formula & space group & case & method & remark & result \\
\hline
Sr2MgCuZn2 & Ibam & - & DFT (r2SCAN) & - & ε′(633 nm) -8.5; imaginary permittivity ε″ at 633 nm 15 \\
AgNaKF$_{6}$ & C2, no. 5 & - & DFT (r2SCAN) & - & [10$\bar{1}$] hole mass 20 m_e \\
CuLa$_{2}$SbS$_{5}$ & Ima2, no. 46 & mobile holes (h⁺) & r2SCAN with spin–orbit coupling & - & maximum power factor per unit relaxation time (PF/τ) at 300 K 16 ×10¹⁰ W/(m K² s); maximum power factor per unit relaxation time (PF/τ) at 600 K 19 ×10¹⁰ W/(m K² s); maximum power factor per unit relaxation time (PF/τ) at 900 K 18 ×10¹⁰ W/(m K² s) \\
ZnCd$_{2}$BeTe$_{4}$ & R3m, no. 160 & - & hybrid DFT (HSE06) & - & theoretical smallest direct gap 1.923 eV \\
nitrogen & C222$_{1}$, no. 20 & at 2 GPa & r2SCAN+D3(BJ) & doubtful: two programs disagree under rVV10 & lowest zone-center optical phonon frequency (negative if imaginary) 72.58 cm^-1 \\
PaCsCl$_{14}$ & P1, no. 1 & - & r2SCAN+rVV10 & - & normalized first moment of the occupied Cl 3p projected density of states about the VBM -2.15 eV \\
InCoHf$_{2}$ & P4/mmm, no. 123 & spins ferromagnetic & DFT (r2SCAN) & - & theoretical band gap 0.00 eV \\
SnHfO$_{4}$ & I$\bar{4}$m2, no. 119 & - & GW (G0W0@r2SCAN) & - & theoretical band gap 5.44 eV \\
AlHf$_{4}$C$_{2}$N & P6$_{3}$/mmc, no. 194 & - & DFT (r2SCAN) & - & CIELAB lightness L* 75; color coordinate a* -2; b* (CIELAB color) 0.00; CIELAB chroma 2 \\
Pt$_{4}$CaSb$_{2}$ & P4$_{2}$/mnm, no. 136 & - & DFT (r2SCAN) & - & interband imaginary permittivity ε″ at 3 eV 9.9; interband imaginary permittivity ε″ at 5 eV 6.7 \\
Ir$_{3}$MoSi$_{5}$ & P3m1, no. 156 & - & DFT (PBEsol) & - & cell volume per atom 15.6 Å3/atom \\
TaRb$_{2}$Po$_{3}$O$_{12}$ & R$\bar{3}$m, no. 166 & - & DFT (r2SCAN) & - & CIELAB lightness L* 47; color coordinate a* 2; b* (CIELAB color) -6; CIELAB chroma 6 \\
CuTi$_{3}$Sn$_{2}$P$_{6}$O$_{24}$ & P1, no. 1 & - & hybrid DFT (HSE06) & - & theoretical band gap 3.64 eV \\
InAs$_{3}$O$_{9}$ & Cc, no. 9 & - & DFT (r2SCAN) & - & number of electrons in occupied 4p states per As atom 1.2; normalized first moment of the occupied As 4p projected density of states about the VBM -4.74 eV; number of electrons in occupied 2p states per O atom 4.9; normalized first moment of the occupied O 2p projected density of states about the VBM -2.23 eV \\
VCe$_{2}$Cs$_{2}$Se$_{6}$ & C2/m, no. 12 & - & r2SCAN+rVV10 & - & nearest-neighbour V–Se distance 2.68 Å; nearest-neighbour Ce–Se distance 2.86 Å; nearest-neighbour Cs–Se distance 3.56 Å \\
GaN (10$\bar{1}$0) contacted by Zr$_{2}$Ag & - & - & r2SCAN with HSE06 band edges & this method failed its lab check & electron Schottky barrier 0.84 eV; hole Schottky barrier 2.31 eV \\
WZ aluminum arsenide & - & As$_{\mathrm{Al}}$ center & r2SCAN with HSE06 band edges & further charges may be stable & emission linewidth at 300 K for electron capture by the +1 charge state 0.24 eV \\
Zn$_{4}$SSe$_{3}$ & Pmm2, no. 25 & - & r2SCANh & - & theoretical band gap 2.61 eV \\
TiW2Mo4Al & R3m & - & DFT (r2SCAN) & - & theoretical band gap 0.00 eV \\
ZnCd$_{4}$SeTe$_{4}$ & I$\bar{4}$m2, no. 119 & -2.25% biaxial strain in the (001) plane & DFT (r2SCAN) & - & strain-induced change in total energy 4.830 meV atom⁻¹; average in-plane normal stress (+ tensile, − compressive) -1.082 GPa \\
Ag$_{2}$MgCa & R$\bar{3}$m, no. 166 & - & DFT (r2SCAN) & - & stiffness matrix element C$_{11}$ 85.9 GPa; stiffness matrix element C$_{12}$ 40.4 GPa; stiffness matrix element C$_{13}$ 25.4 GPa; stiffness matrix element C$_{33}$ 24.0 GPa; stiffness matrix element C$_{44}$ 21.3 GPa; stiffness matrix element C$_{14}$ 6.6 GPa \\
Ti3Zn2Ga & P4/mmm & -0.75% biaxial strain in the (001) plane & PET-OMat-S (machine-learned potential) & - & cell volume per atom 15.5 Å3/atom \\
Au$_{2}$Pd$_{9}$V & P4/mmm, no. 123 & - & DFT (r2SCAN) & - & g(E$_{F}$) 1.04 per eV per atom \\
Sn$_{3}$Zr$_{5}$Si & P6$_{3}$/mcm, no. 193 & - & DFT (r2SCAN) & - & K$_{0}$ 117 GPa \\
CeCrB4 & Pbam & - & r2SCAN with spin–orbit coupling & - & local orbital moment on Ce for spin quantisation along the c axis -0.007 μB; local orbital moment on Cr for spin quantisation along the c axis -0.032 μB; orbital magnetic moment of cerium with spins along the b axis 0.027 μB; orbital magnetic moment of chromium with spins along the b axis -0.028 μB \\
AuHgCsSe$_{2}$ & Cmme, no. 67 & - & r2SCAN+rVV10 & - & ΔE$_{hull}$ 1 meV atom⁻¹; cohesive energy E$_{c}$ 2.79 eV per atom; crystallographic density D$_{x}$ 7.47 g/cm3; E$_{form}$ (SOC) -0.637 eV per atom \\
rutile-type rhodium dioxide & - & - & DFT (r2SCAN) & - & average linear thermal expansion coefficient at 100 K 0.8 10⁻⁶/K; average linear thermal expansion coefficient at 200 K 2.5 10⁻⁶/K; average linear thermal expansion coefficient at 300 K 3.9 10⁻⁶/K; average linear thermal expansion coefficient at 400 K 4.7 10⁻⁶/K; average linear thermal expansion coefficient at 500 K 5.2 10⁻⁶/K; average linear thermal expansion coefficient at 700 K 5.5 10⁻⁶/K \\
hexagonal lanthanum oxysulfide & - & mobile holes (h⁺) & HSE06 with spin–orbit coupling & - & maximum power factor per unit relaxation time (PF/τ) at 300 K 9.7 ×10¹⁰ W/(m K² s); maximum power factor per unit relaxation time (PF/τ) at 600 K 25 ×10¹⁰ W/(m K² s); maximum power factor per unit relaxation time (PF/τ) at 900 K 39 ×10¹⁰ W/(m K² s) \\
TaTi$_{5}$ & P$\bar{6}$2m, no. 189 & - & PET-OMAD-S (machine-learned potential) & - & lowest zone-center optical phonon frequency (negative if imaginary) 110.6 cm^-1 \\
Sc$_{8}$C$_{2}$N$_{3}$ & C2/m, no. 12 & (110) face, 16.6 Å film & DFT-LDA & doubtful: it includes the strain energy of another functional's geometry & surface formation energy 1.90 J m-2 \\
BaCa2MgSi2O8 & P-3m1 & electrons & r2SCAN with spin–orbit coupling & - & max. power factor/τ (Seebeck magnitude ≥ 100 μV/K, T = 300 K) 2.8 ×10¹⁰ W/(m K² s); max. power factor/τ (Seebeck magnitude ≥ 100 μV/K, T = 600 K) 8.0 ×10¹⁰ W/(m K² s); max. power factor/τ (Seebeck magnitude ≥ 100 μV/K, T = 900 K) 22 ×10¹⁰ W/(m K² s) \\
GaNiAtO$_{6}$ & P$\bar{3}$1c, no. 163 & - & r2SCAN+U & - & largest sphere-integrated spin magnetisation 1.73 μB; mean spin-splitting energy over the uppermost 1 eV of the occupied bands 0.014 eV; average spin splitting in the lowest 1 eV of unoccupied states 0.005 eV; energy of the most stable non-altermagnetic spin configuration with respect to the most stable altermagnetic one 2.2 meV per magnetic atom \\